DFT results

Formula & Method & Remark & Result & lab value \\
\hline
cubic HfN (100)/cubic ThO2 (110) stack & r2SCAN+rVV10 with HSE06 band edges & this method failed a lab check: a barrier's change between two metals on one substrate & electron barrier 1.15 eV; hole barrier 4.88 eV & - \\
a-Y0.7Ta0.3O1.31N0.33/ML MoS2 interface & r2SCAN with hybrid band edges & a learned potential made the glass; this method failed its lab check & electron barrier 3.009 eV & - \\
Mn5Si3-type Ti5Si3 (10-10)/1:2 ordered perovskite Ba3MgNb2O9 (11-20) stack & r2SCAN+rVV10 with HSE06 band edges & this method failed a lab check: a barrier's change between two metals on one substrate & electron barrier 0.244 eV; hole barrier 4.01 eV & - \\
MoP on 3C-SiC(110) & r2SCAN with HSE06 band edges & this method failed its lab check & electron barrier 0.50 eV; hole barrier 1.72 eV & - \\
Fm-3m Ag(110) on R-3m RbSmS2(10-14) & r2SCAN+rVV10 with HSE06 band edges & this method failed a lab check: a barrier's change between two metals on one substrate; 4f levels left out & electron barrier 0.669 eV; hole barrier 2.42 eV & - \\
Zn (0001) in contact with β-gallia-type Al2O3 (100) & r2SCAN+rVV10 with HSE06 band edges & - & electron barrier 2.62 eV & - \\
orthorhombic Nb5B6 (010)/chalcopyrite MgGeP2 (110) stack & r2SCAN+rVV10 with HSE06 band edges & this method failed a lab check: a barrier's change between two metals on one substrate & electron barrier 0.92 eV; hole barrier 1.16 eV & - \\
SrGe/InAlP2 (001) interface & r2SCAN with HSE06 band edges & this method failed its lab check & electron barrier 1.42 eV; hole barrier 0.81 eV & - \\
Ir/Si (111) interface & r2SCAN with HSE06 band edges & - & electron barrier 0.65 eV; hole barrier 0.47 eV & Ir on Si: Schottky barrier for electrons = 0.77 eV (300 K, n-type, highest reported value), Schottky barrier for holes = 0.25 eV ((001) face, laterally homogeneous, image-force corrected, I/V) \\
TiAl(101) on C(111) (diamond structure) & r2SCAN+rVV10 with HSE06 band edges & - & electron barrier 4.01 eV & - \\
orthorhombic Nb2B3 (010)/tetragonal ZnF2 (110) stack & r2SCAN+rVV10 with HSE06 band edges & this method failed a lab check: a barrier's change between two metals on one substrate & electron barrier 0.885 eV; hole barrier 5.27 eV & - \\
face-centered cubic Pt (100)/monoclinic Ga4GeO8 (20-1) stack & r2SCAN+rVV10 with HSE06 band edges & this method failed a lab check: a barrier's change between two metals on one substrate & electron barrier -0.0972 eV; hole barrier 4.35 eV & - \\
LaRu2/c-BN (110) interface & r2SCAN with HSE06 band edges & this method failed its lab check & electron barrier 2.14 eV; hole barrier 3.64 eV & - \\
amorphous Sc0.7Si0.3O1N0.43 on GaN & r2SCAN with hybrid band edges & a learned potential made the glass; this method failed a lab check: barrier for electrons & electron barrier 1.73 eV & - \\
CaSi/InAlAs2 (110) interface & r2SCAN with HSE06 band edges & this method failed a lab check: a barrier's change between two contacts on one III–V crystal; this method failed a lab check: a barrier's change between two nitrides or other such compounds on Si or Ge & electron barrier -0.347 eV; hole barrier 1.71 eV & - \\
Cu (111) in contact with SnO2-terminated BaSnO3 (001) & r2SCAN+rVV10 with HSE06 band edges & - & electron barrier 0.08 eV & - \\